{"formula": "SrCa₄S₅", "sg": "C2/m, #12", "xc": "MACE-MPA-0 (machine-learned potential)", "cell volume V [Å³]": 486.1, "number of formula units Z": 2}
{"formula": "Cu₄Zr₂TeS₅", "sg": "Cm, #8", "xc": "PET-OMAD-S (machine-learned potential)", "cell volume V [Å³]": 464.2, "number of formula units Z": 2}
{"formula": "8H-carborundum", "xc": "SCAN+rVV10", "unit cell volume [Å³]": 164.6, "number of atoms in the cell": 16}
{"formula": "YSc₂Rh₃Ni₆", "sg": "C2/m, #12", "xc": "GAM", "volume of the unit cell (24 atoms) [Å³]": 349.8}
{"formula": "BaZr(BO3)2", "sg": "R-3c", "xc": "r2SCAN", "volume of the conventional unit cell (hexagonal axes, Z = 6) [Å³]": 789.0}
{"formula": "Y₄Fe₃CoB₄", "sg": "P4̄2m, #111", "xc": "r2SCAN", "cell volume [Å³]": 190.1, "number of atoms in the cell": 12, "volume per atom [Å³]": 15.84}
{"formula": "Tl₂Fe₂Cr₂O₁₁", "sg": "R3m, #160", "xc": "r2SCAN+U", "unit cell volume (hexagonal axes, Z = 3) [Å³]": 716.0}
{"formula": "Na4ZnPCl3", "sg": "P4/nmm", "xc": "r2SCAN+rVV10", "unit-cell volume [Å³]": 374.0, "number of atoms in the cell": 18}
{"formula": "Bi₂O₃ (bismuth trioxide)", "sg": "Fdd2, #43", "xc": "LDA", "cell volume V (Z = 8) [Å³]": 924.9, "volume per atom [Å³]": 23.12}
{"formula": "Zr₆FeTe₂", "sg": "P6̄2m, #189", "xc": "r2SCAN", "cell volume (9 atoms) [Å³]": 192.2, "volume per atom [Å³]": 21.36}
{"formula": "Ag7Cr2F9", "sg": "P3", "xc": "r2SCAN", "cell volume V [Å³]": 265.1, "number of formula units Z": 1, "volume per atom [Å³]": 14.73}
{"formula": "NbSn", "sg": "Pnma", "xc": "r2SCAN", "unit cell volume [Å³]": 173.4, "number of atoms in the cell": 8}
{"formula": "inverse Heusler Mn2CoSi", "sg": "F-43m", "xc": "MACE-MPA-0 (machine-learned potential)", "cell volume V (Z = 4) [Å³]": 173.5}
{"formula": "CrMoN₂", "sg": "P3̄m1, #164", "xc": "PBEsol", "unit-cell volume (Z = 1) [Å³]": 35.37}
{"formula": "AsH3", "sg": "Ama2", "xc": "CHGNet 0.3.0+D3(BJ) (machine-learned potential)", "volume of the unit cell [Å³]": 176.3, "number of formula units Z": 4}
{"formula": "Y₆WO₁₂", "sg": "R3̄, #148", "xc": "r2SCAN", "conventional cell volume (hexagonal axes, 57 atoms) [Å³]": 769.5}
{"formula": "Pd₃PtNi₄Ge₂Si₂", "sg": "I4mm, #107", "xc": "r2SCAN", "cell volume (Z = 2) [Å³]": 313.2}
{"formula": "NbRh", "sg": "P4/mmm, #123", "xc": "BEEF-vdW", "unit cell volume (Z = 1) [Å³]": 32.04, "volume per atom [Å³]": 16.02}
{"formula": "Ga₄TeSeS₂", "sg": "Amm2, #38", "xc": "r2SCAN", "volume of the conventional unit cell [Å³]": 763.5, "number of formula units Z": 4}
{"formula": "CaSiCl6", "sg": "Fm-3m", "xc": "LDA", "cell volume (Z = 4) [Å³]": 907.9, "volume per atom [Å³]": 28.37}
{"formula": "VGeO₄", "sg": "I4₁md, #109", "xc": "r2SCAN", "cell volume V [Å³]": 230.2, "number of atoms in the cell": 24}
{"formula": "TmEuIr₂Ge₄", "sg": "Immm, #71", "xc": "PBE+U", "conventional cell volume [Å³]": 636.2, "number of formula units Z": 4}
{"formula": "NaTaS₂", "sg": "P6₃/mmc, #194", "xc": "r2SCAN", "conventional cell volume [Å³]": 141.8, "number of atoms in the cell": 8, "volume per atom [Å³]": 17.72}
{"formula": "PtMoO₄", "sg": "Pnc2, #30", "xc": "PBEsol", "conventional cell volume (12 atoms) [Å³]": 135.7}
{"formula": "Eu3Hf3Sb4", "sg": "P-31m", "xc": "r2SCAN", "unit-cell volume (80 atoms) [Å³]": 2322}
{"formula": "CuIn₈", "sg": "I4/mmm, #139", "xc": "r2SCAN", "cell volume V [Å³]": 434.2, "number of formula units Z": 2}
{"formula": "Ta₄N", "sg": "P2₁/c, #14", "xc": "r2SCAN", "cell volume (Z = 2) [Å³]": 155.6}
{"formula": "ZrTiNbPd", "sg": "Cmm2, #35", "xc": "HSE06", "cell volume V (Z = 2) [Å³]": 142.6}
{"formula": "CaH₂ (calcium dihydride)", "sg": "Fm3̄m, #225", "xc": "HSE06", "cell volume [Å³]": 159.8, "number of formula units Z": 4}
{"formula": "Ti2Ta2W2C3", "sg": "C2/m", "xc": "PBEsol", "cell volume (Z = 2) [Å³]": 229.8, "volume per atom [Å³]": 12.77}
{"formula": "Ag₂LiSbTe₄", "sg": "I4̄2m, #121", "xc": "r2SCAN", "unit cell volume [Å³]": 532.5, "number of atoms in the cell": 16}
{"formula": "Cr₃Zn₉Tl", "sg": "Fmm2, #42", "xc": "PBE", "volume of the conventional unit cell (104 atoms) [Å³]": 1623, "volume per atom [Å³]": 15.61}